Computed values

| formula | symmetry | system | theory | result |
|---|---|---|---|---|
| Li$_{3}$LuI$_{6}$ | C2 | - | r2SCAN+rVV10 | lutetium 5d occupation number per atom 1.9; lutetium 4f occupation number per atom 14; occupied Lu 4f band centre relative to the VBM -4.28 eV; iodine 5p occupation number per atom 5.5; occupied I 5p band centre relative to the VBM -1.44 eV |
| MgPtSi6 | R-3 | - | r²SCAN | density 4.80 g/cc; cohesive energy 4.59 eV per atom |
| Ru$_{2}$Si | C2/m | - | r²SCAN | K$_{0}$ 285 GPa |
| Sr$_{3}$Ir$_{4}$In$_{4}$ | I$\bar{4}$3m | - | r²SCAN | volume per atom 24.6 Å^3/atom |
| Ba$_{2}$GaNbO$_{6}$ | Fm$\bar{3}$m | T = 300 K | r²SCAN | 50% thermal conductivity accumulation frequency at 100 nm grain size 112 1/cm; 90% thermal conductivity accumulation frequency at 100 nm grain size 321 1/cm |
| Na$_{2}$TaNbO$_{4}$ | P$\bar{6}$m2 | - | r²SCAN | density 7.34 g/cc; signed distance to the hull of all other phases (positive above) 9 meV atom⁻¹; cohesive energy 5.94 eV per atom |
| RbFeSe$_{2}$ | C2/c | - | r2SCAN+rVV10 | RMS atomic displacement (Rb, a axis, 298 K) 0.159 Å; root-mean-square displacement of rubidium atoms along b at 298 K 0.159 Å; square root of the c-axis mean-square displacement (MSD) of Rb at 298 K 0.155 Å; RMS atomic displacement (Fe, a axis, 298 K) 0.125 Å; root-mean-square displacement of iron atoms along b at 298 K 0.133 Å; square root of the c-axis mean-square displacement (MSD) of Fe at 298 K 0.104 Å |
| Sn$_{3}$Ge$_{5}$ | P$\bar{4}$m2 | (110) biaxial strain, ε = +1.5% | GFN1-xTB (tight binding) | lowest Γ-point phonon frequency excluding acoustic modes (imaginary reported as negative) 32.22 1/cm |
| Y$_{4}$Ga$_{2}$C | I4/mmm | - | r²SCAN | ε$_{1}$ at 633 nm -0.49; imaginary part of the dielectric function at 633 nm 22 |
| AgSbTe | C2/c | - | PET-OMat-S (machine-learned potential) | ΔH$_{f}$ -0.03 eV per atom |
| La$_{2}$Pd$_{3}$Cu$_{2}$ | Cmcm | - | r²SCAN | width of the energy range where the principal components of Re ε differ in sign 0.00 eV; mean imaginary dielectric constant ε₂ due to interband transitions at wavelengths of 800 to 2500 nm 35 |
| Y3SbO3 | C2/m | - | r²SCAN | average Bader charge of Y 2.08 e; average Bader charge of Sb -1.79 e; average Bader charge of O -1.48 e |
| Ni$_{8}$GaSi$_{2}$ | C2/m | - | r²SCAN | C$_{11}$ 254 GPa; C$_{12}$ 155 GPa; C$_{13}$ 127 GPa; C$_{22}$ 286 GPa; C$_{23}$ 170 GPa; C$_{33}$ 330 GPa |
| Ca2Al2Hf2O9 | Pbcn | - | r2SCAN shifted to the HSE06 gap | direct optical absorption onset E$_{onset}$ at 1 μm⁻¹ 6.91 eV; calculated absorption threshold measured from the band-gap energy 0.07 eV; direct optical absorption onset E$_{onset}$ at 10 μm⁻¹ 7.12 eV; linear absorption coefficient (direct transitions, 589 nm) 0.00 per μm; ideal solar conversion efficiency of a 0.5 micron thick PV cell without phonon-assisted absorption 0.0 % |
| MgCdO$_{2}$ | R3m | - | r²SCAN | maximum e$_{33}$ over all directions 0.94 C/m2; longitudinal piezoelectric d constant maximised over direction 10.3 pC/N; max. piezo charge constant d (shear mode) 18.9 pC/N; unsigned hydrostatic piezo coefficient d$_{h}$ 1.6 pC/N; longitudinal g$_{max}$ 124 mV m/N; (k_t²)_max 7.0 % |
| Cs3Ag2ZnF9 | P4/mmm | - | r²SCAN | absorption cross section per unit volume of a small sphere in water from 400 to 700 nm 2.9 μm²/μm³; absorption cross section per unit volume of a small sphere in water from 700 to 1350 nm 40 μm²/μm³ |